[r2SCAN+rVV10] triclinic S4I2O15 [P1, No. 1]: convex hull distance ΔE_hull = 0.0 meV per atom, cohesive energy of the solid = 3.77 eV per atom, calculated density = 3.48 g/cm3, DFT+SOC formation energy = -1.008 eV per atom